Calculated properties

Within r²SCAN+rVV10, Ga2O3(0001) (R-3c) grown on 1L MoSe2 (remark: this method missed its lab check) is found to have a bulk static ε_zz of the film material (z along the film normal) of 17.9 and a bulk ε_∞ of the film material along the surface normal of 3.95.

Within r²SCAN+rVV10, C2/c Ta2O5(100) on P-6m2 WC(11-20) (remark: this method missed its lab check) is found to have a bulk static ε_zz of the film material (z along the film normal) of 28.0 and a bulk ε_∞ of the film material along the surface normal of 5.12.